Computed values

Within HSE06, Nb incorporated on the Ti sublattice (Nb_{Ti}) in pre-perovskite PbTiO₃ is found to have a transition level above valence band (+1/0) of 3.30 eV and a transition level below conduction band (+1/0) of 0.22 eV.
monoclinic Na₂Al₂SeS₃ in C2 was studied in r2SCAN, where its calculated least direct gap equals 4.06 eV.
Within r2SCAN, monoclinic Li₃CrH₇ in Cm is found to have an energy above hull of 49 meV/atom, a cohesive energy of 2.49 eV/atom and a density of 1.55 g/cm³.
Within r2SCAN, TiCoPtCu in Pmmm (remark: The state that began with all its spins parallel has lost its moments, and lies 12 meV per spin above this order in r2SCAN, which is far less than parallel spins do in the model. So its spins don't follow the model, and none of these values can be relied on) is found to have a Curie Weiss temperature of -202 K, a magnon bandwidth of 139 meV and a fastest magnon speed of 69 km/s.
Ti2RhSi2 in P4/mbm was studied in r2SCAN, where its unscreened plasma energy of free electrons equals 2.00 eV, its least unscreened plasma energy over polarisations equals 1.32 eV, its lowest plasmon equals 19.75 eV, its sunlight absorbed by an opaque piece equals 47 %, its daylight through a 10 nm film equals 18 % and its width of hyperbolic range equals 0.00 eV.
Within r2SCAN, Ge incorporated on the Si sublattice (Ge_{Si}) in orthorhombic ScPdSi in Pnma (substituted fraction x = 1/8) is found to have a lattice constant a of 6.580 Å, a lattice constant b of 4.064 Å, a lattice constant c of 7.453 Å, a mean distance from the doped site to its 9 nearest neighbours of 2.730 Å and a change in volume per atom of 0.578 %.
GdCo9Si4 in I4/mcm was studied in r2SCAN, where its mean Bader basin volume (Gd) equals 16.0 Å³, its mean Bader basin volume (Co) equals 11.6 Å³ and its mean Bader basin volume (Si) equals 12.2 Å³.
tetragonal CaMoO₄(001) on monoclinic HfS₃(001) was studied in r²SCAN+rVV10, where its work of separation equals 0.250 J/m², its shortest distance across equals 2.97 Å and its interface dipole equals 0.195 eV.